DFT results

- PdPt5Bi in P4/mmm: DFT (r2SCAN) energy above the hull (EAH) 56 meV per atom, cohesion energy 5.01 eV atom⁻¹, density of states at the Fermi energy 0.87 per eV per atom, Sommerfeld constant without mass enhancement 14.42 mJ/(mol K²), mass per unit volume 17.38 g/cm³, ΔHf (incl. SOC) 0.010 eV atom⁻¹